DFT results

When rhombohedral InNiF$_{6}$ (R-3) is calculated with DFT (PBEsol) (remark: doubtful), the unit cell volume (hexagonal axes) is 301.8 Å³ and the number of formula units Z is 3.
We ran DFT (PBEsol) on CsHgInF6 (P312) and found that its unit cell volume is 191.8 Å³ and its number of formula units Z is 1.
When rhombohedral Ga$_{3}$Sn$_{2}$ (R-3m) is calculated with DFT (PBEsol), the unit cell volume (hexagonal axes) is 331.3 Å³ and the number of formula units Z is 3.
When tetragonal BaMg$_{2}$AgAl (I4mm) is calculated with DFT (PBEsol), the unit cell volume (10 atoms) is 261.9 Å³.